Within DFT (r2SCAN), MnGa2S2Se2 in P1 (remark: other calculations of this phase find no net moment) is found to have a magnetic moment per formula unit of 5.00 μB.
Within DFT (PBEsol), YbMn2Sn2 in I4/mmm (remark: not the ground state; 4f moments left out) is found to have a magnetic moment per formula unit of 4.78 μB.
Within DFT (PBEsol), cubic Mn<sub>3</sub>GaN in Pm-3m, #221 is found to have a magnetic moment per formula unit of 2.84 μB.
Within DFT (r2SCAN), triclinic CaFe<sub>2</sub>As<sub>2</sub>O<sub>8</sub> in P1, #1 (remark: another spin order may be lower) is found to have a magnetic moment per formula unit of 8.01 μB.